With SCAN+rVV10, we obtain for Ga₃AlNSb₃ (space group Pmm2) a unit cell volume of 188.1 Å³, a number of atoms in the cell of 8 and a volume per atom of 23.51 Å³.
Calculations on MnZnPCl (space group R3m) with PBE+D3(BJ) (remark: not the ground state) yield a conventional cell volume (hexagonal axes, Z = 3) of 266.3 Å³.
Calculations on Mn₄Al₃Zn (space group Im3̄m) with GGA-PBEsol yield a unit cell volume of 199.1 Å³ and a number of formula units Z of 2.
Calculations on V₃Pt₅ (space group P4/mmm) with PET-OMat-S (machine-learned potential) yield a volume of the conventional unit cell (8 atoms) of 116.8 Å³.